Task: estimate the r2SCAN+rVV10 result for InS (indium(II) sulfide) [I4/mmm].
Answer: cell volume (8 atoms) 176.0 Å³ and volume per atom 22.00 Å³

Task: estimate the r2SCAN meta-GGA result for the W-Mo compound W2Mo3 [C2/m].
Answer: cell volume 158.1 Å³, number of formula units Z 2 and volume per atom 15.81 Å³

Q: What does vdW-DF2 give for the Rh-Co-Pb compound Rh2CoPb [I4/mmm]?
A: The cell volume is 137.9 Å³ and the number of formula units Z is 2.

Q: What does DFT (PBEsol) give for hafnium zinc cadmium silicide (Hf6Zn4CdSi) [Cmmm]?
A: The cell volume is 423.8 Å³ and the number of atoms in the cell is 24.

Q: What does r2SCAN+U give for MgCr2Sb2(PO4)4 [P-1]?
A: The cell volume (Z = 1) is 341.5 Å³.

Q: What does HSE06 hybrid DFT give for SnSe3 [P4/mmm]?
A: The cell volume (4 atoms) is 96.28 Å³.

Task: estimate the optB88-vdW result for ZrHfO4 [P-4m2].
Answer: cell volume 67.09 Å³ and number of atoms in the cell 6

Task: estimate the HSEsol result for rock salt barium monoxide.
Answer: cell volume 164.1 Å³, number of formula units Z 4 and volume per atom 20.51 Å³

Task: estimate the vdW-DF-cx result for cesium lanthanum bismuth sulfide (Cs2LaBiS4) [P2/m].
Answer: cell volume (8 atoms) 249.2 Å³

Task: estimate the DFT-LDA result for indium gallium aluminum nitride (InGaAlN3) [P3m1].
Answer: cell volume 72.25 Å³ and number of formula units Z 1

Task: estimate the PET-OMat-S (machine-learned potential) result for cobalt nickel silicide (Co2Ni3Si10) [Immm].
Answer: cell volume 390.3 Å³ and number of atoms in the cell 30

Q: What does r2SCAN+U give for barium iron titanium oxide (Ba4FeTi2O10) [Cmce]?
A: The cell volume (Z = 4) is 992.8 Å³.

Q: What does DFT (PBEsol) give for LuZr [Cm]?
A: The cell volume (Z = 8) is 393.7 Å³ and the volume per atom is 24.61 Å³.

Task: estimate the r2SCAN meta-GGA result for gallium aluminum phosphide (GaAl3P4) [P3m1].
Answer: cell volume 164.0 Å³ and number of formula units Z 1

Q: What does DFT (PBEsol) give for YHfCoGe2 [I-4m2]?
A: The cell volume is 181.1 Å³, the number of atoms in the cell is 10 and the volume per atom is 18.11 Å³.

Task: estimate the EAM (force field) result for fluorite-type copper dialuminide.
Answer: cell volume 204.2 Å³, number of formula units Z 4 and volume per atom 17.01 Å³

Task: estimate the SevenNet-l3i5 (machine-learned potential) result for magnesium mercury oxide (Mg2Hg3O5) [Imm2].
Answer: cell volume 317.7 Å³ and number of formula units Z 2

Q: What does DFT (PBEsol) give for Cd6Sn2Se7Te [Pm]?
A: The cell volume (16 atoms) is 382.3 Å³.

Q: What does PET-MAD-S 1.6 (machine-learned potential) give for the Zn-Cu-Ag compound ZnCuAg3 [Cm]?
A: The cell volume (Z = 6) is 465.0 Å³ and the volume per atom is 15.50 Å³.

Task: estimate the r2SCAN+rVV10 result for Sr2VO3Cl [P4/nmm].
Answer: cell volume 216.7 Å³ and number of atoms in the cell 14

Task: estimate the DFT (PBE) result for Sr4HfZrTi2O12 [I4/mmm].
Answer: cell volume (40 atoms) 532.9 Å³

Q: What does r2SCAN+rVV10 give for LiMgMnIn14As16 [Fmm2]?
A: The cell volume (Z = 4) is 3572 Å³ and the volume per atom is 27.06 Å³.

Task: estimate the r2SCAN meta-GGA result for silver tantalum vanadium oxide (Ag2TaVO6) [Pmc2_1].
Answer: cell volume (Z = 2) 237.6 Å³

Task: estimate the DFT (PBE) result for copper vanadium oxide (CuV2O4) [Fd-3m].
Answer: cell volume (Z = 8) 586.3 Å³ and volume per atom 10.47 Å³

Q: What does HSE06 hybrid DFT give for the Zr-Pd-Au compound Zr4PdAu [Cmmm]?
A: The cell volume is 246.9 Å³ and the number of formula units Z is 2.

Q: What does vdW-DF2 give for rubidium potassium magnesium antimonide (RbKMg2Sb2) [P4mm]?
A: The cell volume is 210.3 Å³ and the number of atoms in the cell is 6.

Task: estimate the r2SCAN+rVV10 result for In2S3 (indium sulphide) [Imm2].
Answer: cell volume 258.7 Å³, number of atoms in the cell 10 and volume per atom 25.87 Å³

Task: estimate the r2SCAN meta-GGA result for Cu2ZnO4 [Fd-3m].
Answer: cell volume (Z = 8) 565.0 Å³

Q: What does DFT (PBEsol) give for potassium bismuth zirconium oxide (KBiZr2O6) [I-42m]?
A: The cell volume (20 atoms) is 272.2 Å³.

Q: What does r2SCAN+D4 give for Mg2CdZnSe4 [Amm2]?
A: The cell volume (16 atoms) is 411.5 Å³ and the volume per atom is 25.72 Å³.

Q: What does DFT (PBE) give for lanthanum scandium aluminum oxide (La2ScAlO6) [P-6m2]?
A: The cell volume is 145.4 Å³ and the number of formula units Z is 1.

Task: estimate the r2SCAN+rVV10 result for Zr(SO4)2 [Pnma].
Answer: cell volume 510.0 Å³ and number of formula units Z 4